NiSr<sub>8</sub> (Fm-3m) by DFT-r2SCAN → total magnetization 1.02 μB per formula unit
AlInLi<sub>2</sub> (Pmma) by DFT-r2SCAN → total magnetization 0.00 μB per formula unit
SrLaNb2O3N3 (P1) by DFT-HSE06 → total magnetization 0.00 μB per formula unit
ReSeTe<sub>3</sub>Ti (P3m1) by SOGGA (remark: doubtful) → total magnetization 0.10 μB per formula unit
CrMn<sub>2</sub>Rh (P4/mmm) by DFT-r2SCAN → total magnetization 5.01 μB per formula unit
NNaOZr (Pmmn) by r²SCAN+rVV10 → total magnetization 0.00 μB per formula unit
Ba<sub>2</sub>CrNbO<sub>6</sub> (Fm-3m) by DFT-PBEsol (remark: not the ground state) → total magnetization 3.0 μB per formula unit
Ba<sub>2</sub>NpRb<sub>3</sub>S<sub>6</sub> (C2/m) by r²SCAN+rVV10 → total magnetization 0.00 μB per formula unit